Calculated properties

CaPt<sub>2</sub>B<sub>2</sub>C (No. 139) was studied in DFT-r2SCAN (remark: metallic, and in good metals electrons carry most of the heat), where its κ<sub>el</sub> at 300 K from the Wiedemann–Franz relation equals 44 W/m·K, its B/G equals 2.54, its speed of longitudinal sound waves equals 5.41 km/s, its transverse speed of sound equals 2.75 km/s, its average sound velocity equals 3.08 km/s, its characteristic Debye temperature Θ equals 390 K and its minimum phonon thermal conductivity equals 1.1 W/m·K.

Within DFT-HSE06, the Co2CuSrF8(100) surface (Cmmm, no. 65) (film 10.2 angstroms in thickness) is found to have a largest atomic spin magnetic moment of 2.734 μB.

Within r2SCAN+D3(BJ), ZrSn2S3Se3 (P3m1) (-1% biaxial strain in the (0001) plane) is found to have a strain energy of 2.358 meV per atom and a mean in-plane normal stress in the tension-positive convention of -1.563 GPa.

Hf<sub>4</sub>Al<sub>3</sub> (No. 191) was studied in PBEsol + spin-orbit coupling, where its phonon cutoff energy equals 53 meV.

AlTaO<sub>4</sub> (No. 14) (absolute temperature 300 K) was studied in DFT-r2SCAN, where its third- to second-order force ratio F<sub>3</sub>/F<sub>2</sub> in percent at classical thermal displacements equals 13, its percent of heat-carrying phonon scattering due to four-phonon processes equals 6 and its wave-like tunneling share of κ<sub>L</sub> in percent equals 5.

Within r2SCAN+rVV10 with HSE06 band edges, the RuAl (110)/single-layer HfSe<sub>2</sub> junction (remark: this method failed a lab check: a barrier's change between two contacts, against spectra) is found to have an n-type SBH of 0.29 eV and a p-type SBH of 0.846 eV.

Within DFT-HSE06, CaZnSSe (P63mc) is found to have an enthalpy of formation of -1.39 eV per atom.

Within DFT-r2SCAN, Pt<sub>2</sub>CuSn (No. 59) is found to have a reflectivity at 450 nm of 45 %, a reflectivity at 550 nm of 50 %, a reflectivity at 633 nm of 55 % and a reflectivity at 650 nm of 56 %.

Within r2SCAN+rVV10, Ba<sub>2</sub>BSe<sub>4</sub> (No. 11) is found to have a closest B–Se contact distance of 2.05 Å and a closest Ba–Se contact distance of 3.19 Å.

Within DFT-r2SCAN, SrRhAl5 (P4/mmm) is found to have a CIE L* of 81, a CIELAB a* (+ red, − green) of -1, a b* of 1 and a CIELAB chroma C* of 1.

Within DFT-r2SCAN, Hf<sub>3</sub>Pd<sub>4</sub>Zn<sub>4</sub> (No. 71) is found to have a width of the hyperbolic frequency range of 0.00 eV and a mean ε2 over 800–2500 nm (interband only, no Drude term) of 46.

Within SevenNet-l3i5 (machine-learned potential), Nb<sub>2</sub>WAl<sub>3</sub> (No. 166) is found to have a C<sub>44</sub> of 74.98 GPa, a Hill-averaged Poisson ratio of 0.311, a longitudinal wave speed c<sub>L</sub> in a polycrystal of 5.952 km/s, a transverse sound velocity v<sub>t</sub> of the polycrystalline aggregate of 3.117 km/s and a θ<sub>D</sub> from the mean sound velocity of 408.6 K.

melt-quenched amorphous SiC<sub>0.435</sub>N<sub>0.739</sub> (2.993 g/cm3) was studied in r2SCAN+rVV10 (remark: a learned potential made the glass), where its constant-volume specific heat (harmonic approximation, 100 K) equals 0.148 kJ/(kg K), its constant-volume specific heat (harmonic approximation, 150 K) equals 0.308 kJ/(kg K), its constant-volume specific heat (harmonic approximation, 200 K) equals 0.461 kJ/(kg K), its constant-volume specific heat (harmonic approximation, 250 K) equals 0.596 kJ/(kg K), its constant-volume specific heat (harmonic approximation, 300 K) equals 0.708 kJ/(kg K) and its constant-volume specific heat (harmonic approximation, 400 K) equals 0.872 kJ/(kg K).

CaInGaBi (No. 47) was studied in r2SCAN+rVV10 (remark: metallic, and in good metals electrons carry most of the heat), where its B/G equals 2.48, its speed of longitudinal sound waves equals 3.09 km/s, its transverse speed of sound equals 1.58 km/s, its average sound velocity equals 1.77 km/s, its characteristic Debye temperature Θ equals 179 K and its minimum phonon thermal conductivity equals 0.40 W/m·K.

Within r2SCAN+D3(BJ), TaZr<sub>2</sub>S<sub>6</sub> (No. 164) is found to have a lowest ω<sub>opt</sub>(Γ) (< 0 if imaginary) of 23.96 1/cm.

The (100) surface of La<sub>2</sub>YNi<sub>2</sub>B<sub>2</sub>N<sub>3</sub> (No. 139) (d<sub>slab</sub> = 7.3 Å) was studied in vdW-DF2, where its work function equals 3.41 eV.

Ca2SnO4 (Pbam) was studied in r2SCANh, where its total magnetic moment per atom equals 0.00 Bohr magnetons per atom.

Within DFT-r2SCAN, AlBiSbInO<sub>6</sub> (No. 146) (at a pressure of 2 GPa) is found to have a lowest ω<sub>opt</sub>(Γ) (< 0 if imaginary) of 83.89 1/cm, a direction-averaged optical dielectric constant of 4.949, an orientationally averaged refractive index in the long-wavelength limit of 2.225 and a refractive index difference n<sub>e</sub> − n<sub>o</sub> of -0.081.

Within r2SCAN with HSE06 band edges, a vacant Dy site (Vac<sub>Dy</sub>) in Dy<sub>2</sub>OS<sub>2</sub> (No. 62) (growth environment most conducive to this defect, lattice site 4c (0.16, 0.25, 0.76)) (remark: further charges may be stable) is found to have a formation energy (charge +3, Fermi level at VBM) of 1.20 eV, a formation energy (charge +2, Fermi level at VBM) of 1.86 eV, a formation energy (charge +1, Fermi level at VBM) of 2.16 eV, a formation energy (charge 0, Fermi level at VBM) of 3.80 eV, a formation energy (charge -1, Fermi level at VBM) of 4.66 eV and a formation energy (charge -3, Fermi level at VBM) of 6.84 eV.

Within DFT-HSE06, RbAuPo (No. 194) is found to have a computed band gap of 0.00 eV.

Ca<sub>2</sub>YInO (No. 123) was studied in DFT-r2SCAN, where its Re ε<sub>r</sub> at 633 nm wavelength equals 6.7 and its optical dielectric constant (imaginary part, 633 nm) equals 16.

ErHBrCl (P-3m1) was studied in r2SCAN+rVV10 (remark: 4f levels left out), where its energy above the convex hull equals 2 meV per atom and its crystallographic density D<sub>x</sub> equals 5.87 g/cm3.

LaNiSi (P-6m2) was studied in DFT-r2SCAN, where its ⟨V<sub>Bader</sub>⟩(La) equals 22.2 Å³, its ⟨V<sub>Bader</sub>⟩(Ni) equals 18.2 Å³ and its ⟨V<sub>Bader</sub>⟩(Si) equals 21.3 Å³.

Within DFT-PBEsol, NbAg<sub>3</sub> (No. 129) is found to have a computed band gap of 0.00 eV.